Computed values

PtNa2Cl6 in Fm-3m by HSE06 under pressure (with r2SCAN+rVV10's cells and pressures) -> HSE06 gap's slope with the logarithm of the volume 2.07 eV, least direct HSE06 gap's slope with the logarithm of the volume 2.07 eV
KIn3S4 in I422 by HSE06 under pressure (with r2SCAN+rVV10's cells and pressures) -> HSE06 gap's slope with the logarithm of the volume 4.79 eV, least direct HSE06 gap's slope with the logarithm of the volume 5.31 eV